{"formula": "Sc₂Fe₃Al", "sg": "R3̄m", "xc": "r2SCAN", "density of states at the Fermi level [per eV per atom]": 0.61}